* a-Ga2Ge2O7 gate dielectric on 1L WSe2: r2SCAN with hybrid band edges (remark: a learned potential made the glass; this method failed its lab check) electron barrier -0.627 eV, hole barrier 4.566 eV
* a-Al0.8B0.2N gate dielectric on GaN: r2SCAN with hybrid band edges (remark: a learned potential made the glass; this method failed a lab check: barrier for electrons) electron barrier 1.27 eV
* film of Pm-3m Ti3AlC(100) on I4_1/a BaWO4(001): r2SCAN+rVV10 with HSE06 band edges (remark: this method failed a lab check: a barrier's change between two metals on one substrate) electron barrier 0.93 eV, hole barrier 5.29 eV
* Au3Zn/AlP(110) Schottky junction: r2SCAN with HSE06 band edges (remark: this method failed its lab check) electron barrier 1.00 eV, hole barrier 1.26 eV
* Er3Si5 on AlGaN2(0001): r2SCAN with HSE06 band edges (remark: this method failed its lab check; 4f levels left out) electron barrier 1.29 eV, hole barrier 2.89 eV
* Zr2Ni/CdS(0001) Schottky junction: r2SCAN with HSE06 band edges (remark: this method failed its lab check) electron barrier -0.33 eV, hole barrier 2.50 eV
* LaCu2/Si(001) Schottky junction: r2SCAN with HSE06 band edges (remark: this method failed its lab check) electron barrier 0.11 eV, hole barrier 1.01 eV
* TiNi3/AlN(10-10) Schottky junction: r2SCAN with HSE06 band edges (remark: this method failed its lab check) electron barrier 2.88 eV, hole barrier 2.72 eV
* Sb substituting for Ge at the NiGe(010)/Ge(001) interface, 1.55×10¹⁴ cm⁻²: DFT-r2SCAN (remark: the Fermi level reaches a band edge; a lone dopant may differ; an idealized interface; this method failed its lab check) electron barrier 0.20 eV, hole barrier 0.16 eV
* film of Im-3m W(110) on P6_3/mmc YSF(0001): r2SCAN+rVV10 with HSE06 band edges (remark: this method failed a lab check: a barrier's change between two metals on one substrate) electron barrier 0.888 eV, hole barrier 2.64 eV
* VN/4H-SiC(000-1) Schottky junction: r2SCAN with HSE06 band edges (remark: this method failed its lab check) electron barrier 2.42 eV, hole barrier 0.71 eV
* a-La0.7Ti0.3O1.41N0.16 gate dielectric on GaN: r2SCAN with hybrid band edges (remark: a learned potential made the glass; this method failed a lab check: barrier for electrons) electron barrier 1.522 eV
* RuAl(110)/1L α-In2Se3 (tetrahedral In down) junction: r2SCAN+rVV10 with HSE06 band edges (remark: the sheet didn't stay whole; this method failed a lab check: a barrier's change between two contacts, against spectra) electron barrier 0.132 eV, hole barrier 1.405 eV
* Ni2Ga3/4H-SiC(000-1) Schottky junction: r2SCAN with HSE06 band edges (remark: this method failed its lab check) electron barrier 1.51 eV, hole barrier 1.63 eV
* a-In0.7Er0.3O1.5 gate dielectric on GaN: r2SCAN with hybrid band edges (remark: a learned potential made the glass; this method failed a lab check: barrier for electrons; 4f levels left out) electron barrier -1.165 eV
* film of P-3m1 Ta2C(10-10) on P2_1/c Ba2TiO4(010): r2SCAN+rVV10 with HSE06 band edges (remark: this method failed a lab check: a barrier's change between two metals on one substrate) electron barrier 1.11 eV, hole barrier 4.66 eV
* RhO2/BAs(001) Schottky junction: r2SCAN with HSE06 band edges (remark: this method failed its lab check) electron barrier 1.72 eV, hole barrier 0.04 eV
* P63/mmc Zr(10-10) on P-3m1 BaMg2As2(10-11), fit 3: r2SCAN+rVV10 with HSE06 band edges (remark: this method failed a lab check: a barrier's change between two metals on one substrate) electron barrier 0.133 eV, hole barrier 1.44 eV
* Pt(111) on InTaO4(010) (wolframite structure): r2SCAN+rVV10 with HSE06 band edges electron barrier 2.26 eV
* VNi3/Ga2AsSb(001) Schottky junction: r2SCAN with HSE06 band edges (remark: this method failed its lab check) electron barrier 0.18 eV, hole barrier 0.23 eV
* ScAg/GaN(10-10) Schottky junction: r2SCAN with HSE06 band edges (remark: this method failed its lab check) electron barrier 0.46 eV, hole barrier 2.69 eV
* substitutional Co on the Ti site at the C49-TiSi2(010)/Si(001) interface, 1.69×10¹⁴ cm⁻²: DFT-HSE06 (remark: another sort of site lies lower; a lone dopant may differ; an idealized interface; the same calculation in r2SCAN failed its lab check) electron barrier 0.60 eV, hole barrier 0.55 eV
* film of P-3m1 Sb2Te(0001) on P-4m2 Ga2AsP(100) [zincblende (110)]: r2SCAN+rVV10 with HSE06 band edges (remark: this method failed a lab check: a barrier's change between two metals on one substrate) electron barrier 1.31 eV, hole barrier 0.445 eV
* Mo on GaSb(001): r2SCAN with HSE06 band edges (remark: this method failed a lab check: a barrier's change between two contacts on one III–V crystal; this method failed a lab check: a barrier's change between two nitrides or other such compounds on Si or Ge) electron barrier 0.450 eV, hole barrier 0.0870 eV
* Hf(0001)/1L antimonene junction: r2SCAN+rVV10 with HSE06 band edges (remark: this method failed a lab check: a barrier's change between two contacts, against spectra) electron barrier 0.756 eV, hole barrier 0.714 eV
* film of Fddd TiGe2(010) on P-3m1 BaMg2P2(0001): r2SCAN+rVV10 with HSE06 band edges (remark: this method failed a lab check: a barrier's change between two metals on one substrate) electron barrier 0.473 eV, hole barrier 1.28 eV
* film of Fm-3m Al(111) on R-3m KPrTe2(10-14): r2SCAN+rVV10 with HSE06 band edges (remark: this method failed a lab check: a barrier's change between two metals on one substrate; 4f levels left out) electron barrier 0.593 eV, hole barrier 1.01 eV
* film of P6_3/mmc PtSb(10-10) on Fm-3m SrO(100): r2SCAN+rVV10 with HSE06 band edges (remark: this method failed a lab check: a barrier's change between two metals on one substrate) electron barrier 2.87 eV, hole barrier 1.90 eV
* film of Fm-3m VH2(110) on P2_1/c La2SiO5(010): r2SCAN+rVV10 with HSE06 band edges (remark: this method failed a lab check: a barrier's change between two metals on one substrate) electron barrier 1.90 eV, hole barrier 4.34 eV
* film of Fm-3m LaH2(111) on P-3m1 Pd3P2S8(0001): r2SCAN+rVV10 with HSE06 band edges (remark: this method failed a lab check: a barrier's change between two metals on one substrate) electron barrier 0.53 eV, hole barrier 1.99 eV
* monolayer WSSe (Se side down) on Co(10-10): r2SCAN+rVV10 with HSE06 band edges (remark: this method failed a lab check: a barrier's change between two contacts, against spectra) electron barrier 0.85 eV, hole barrier 1.08 eV
* film of I4/m Nb5Se4(100) on I4/mmm Li2CN2(101), lattice match 2: r2SCAN+rVV10 with HSE06 band edges (remark: this method failed a lab check: a barrier's change between two metals on one substrate) electron barrier 2.69 eV, hole barrier 2.23 eV